Formula; Space group; Functional; Remark; Result
Ga5AlN2As4; P3m1; DFT (PBEsol); -; "cell volume V 225.2 Å³; number of formula units Z 1; volume per atom 18.77 Å³"
Ti2Cu; I4/mmm; MACE-MPA-0 (machine-learned potential); -; "conventional cell volume (Z = 2) 92.07 Å³; volume per atom 15.34 Å³"
TaNbN2; P3m1; rSCAN; -; "unit-cell volume (12 atoms) 127.3 Å³; volume per atom 10.61 Å³"
Ba2ZnO2I2; C2/m; r²SCAN+rVV10; -; "unit cell volume 381.1 Å³; number of formula units Z 2"
RbKSiOSeS; P-1; r²SCAN+rVV10; -; "cell volume V 315.0 Å³; number of atoms in the cell 12; volume per atom 26.25 Å³"
baddeleyite (ZrO2); -; hybrid DFT (HSE06); -; "volume of the conventional unit cell 140.5 Å³; number of atoms in the cell 12"
SrPbHgO2Cl2; Cm; hybrid DFT (HSE06); -; cell volume (14 atoms) 312.8 Å³
Ba6Bi4O; P4/mnc; r²SCAN+rVV10; -; unit cell volume (22 atoms) 856.5 Å³
C15 CaAl2; -; DFT (PBEsol); -; "volume of the unit cell 502.3 Å³; number of atoms in the cell 24"
Ca2Mg5Y; I4/mmm; DFT (PBEsol); -; "cell volume V (Z = 2) 432.8 Å³; volume per atom 27.05 Å³"
HfTaSe4; C2/m; PBE+D3(BJ); -; "volume of the unit cell 269.1 Å³; number of atoms in the cell 12"
Bi2In2Te5; P-3m1; rev-vdW-DF2; -; "conventional cell volume 296.3 Å³; number of formula units Z 1"
Fe3GaSe6; P63; DFT (r2SCAN); -; "unit cell volume (20 atoms) 495.4 Å³; volume per atom 24.77 Å³"
EuCo6Si6; Immm; PBE+U; -; "unit-cell volume 326.6 Å³; number of formula units Z 2; volume per atom 12.56 Å³"
Li6Ba2Mg; C2/m; r²SCAN+rVV10; -; volume of the unit cell (Z = 2) 556.6 Å³
wolframite-type MgWO4; -; MS2; -; unit-cell volume (12 atoms) 130.6 Å³
GaBAsSb; R3m; DFT (PBE); -; "cell volume (hexagonal axes) 243.8 Å³; number of formula units Z 3"
Mg4CuGa; I422; WC; -; "cell volume V 226.4 Å³; number of atoms in the cell 12"
zinc blende MgSe; -; DFT (r2SCAN); -; "unit cell volume (8 atoms) 210.3 Å³; volume per atom 26.29 Å³"
LaYHgZn; F-43m; MS2; -; unit cell volume (Z = 4) 413.6 Å³
K8Sb2Se; Immm; r²SCAN+rVV10; -; "unit cell volume 828.5 Å³; number of atoms in the cell 22; volume per atom 37.66 Å³"
YScInGa; F-43m; DFT (PBEsol); -; "cell volume V 351.0 Å³; number of formula units Z 4"
orthorhombic La2TiO5; -; hybrid DFT (HSE06); -; unit cell volume (Z = 4) 492.5 Å³
Fe3Ni; Immm; SOGGA; -; "unit-cell volume 87.83 Å³; number of formula units Z 2"
In2Se; Pn-3m; SevenNet-0 (machine-learned potential); -; "unit cell volume 349.4 Å³; number of formula units Z 2; volume per atom 58.23 Å³"
VWN; Imma; PET-MAD-S 1.6 (machine-learned potential); -; "conventional cell volume 134.9 Å³; number of formula units Z 4"
BaIr2Ga2; P4/nmm; DFT (PBE); -; "unit cell volume 205.4 Å³; number of formula units Z 2"
Pt4S7Te; R3m; DFT (r2SCAN); -; "volume of the unit cell (hexagonal axes) 784.6 Å³; number of atoms in the cell 36"
MgZn3Te4; I-42m; DFT (r2SCAN); -; "unit cell volume 477.3 Å³; number of formula units Z 2"
LaY4Au; P4/mmm; hybrid DFT (HSE06); doubtful: it relaxed to a cell whose proportions differ from the given one's by over 8%; "unit cell volume 188.9 Å³; number of atoms in the cell 6; volume per atom 31.48 Å³"
AlB2-type TaB2; -; DFT (PBEsol); -; "volume of the conventional unit cell 27.08 Å³; number of atoms in the cell 3"
YCo4Ga; F-43m; PET-OMat-S (machine-learned potential); -; volume of the conventional unit cell (24 atoms) 330.8 Å³